| formula | space group | case | method | remark | result |
|---|---|---|---|---|---|
| trigonal zirconium disulphide (ZrS2) | P-3m1 | - | strained cells' levels (r²SCAN, without spin-orbit coupling) | - | electron DP constant 3.5 eV |
| hexagonal YMo2B6 | P6/mmm | - | GGA-PBEsol | - | V/N 9.4 Å³/atom |
| KWSbO6 | Ima2 | - | r²SCAN shifted to the HSE06 gap | - | long-wavelength limit of the optical refractive index n∞ 1.91; electronic contribution to the dielectric constant 3.64; optical constant n at 589 nm 1.96; static electronic birefringence 0.025; optical anisotropy Δn (589 nm) 0.033; Abbe number 26 |
| cubic K2LiAlH6 | - | at p = 1.5 GPa | QSGW | - | calculated minimum direct band gap 6.395 eV |
| Sc4PtAg3 | P4/mmm | - | HSE | without LO-TO splitting | maximum zone-center phonon frequency (no LO-TO splitting) 263 cm^-1 |
| cubic MgZrIrGa | F-43m | - | r²SCAN | - | formation energy from the elements -0.62 eV/atom |
| orthorhombic Zr4AlN2 | Cmcm | - | r²SCAN | - | Zr 4d PDOS at EF (states/eV/Zr atom) 0.54; Al 3p PDOS at EF (states/eV/Al atom) 0.14; N 2p PDOS at EF (states/eV/N atom) 0.067 |
| SrPtGe | P213 | - | HSE06 + spin-orbit coupling | - | undoped Seebeck coefficient at 300 K in the density-of-states scattering model -1 uV/K; undoped Seebeck coefficient at 600 K in the density-of-states scattering model 0 uV/K; undoped Seebeck coefficient at 900 K in the density-of-states scattering model 1 uV/K |